Task: estimate the r²SCAN+D4 result for As2STe2 [No. 10].
Answer: unit cell volume (10 atoms) 257.5 Å³ and volume per atom 25.75 Å³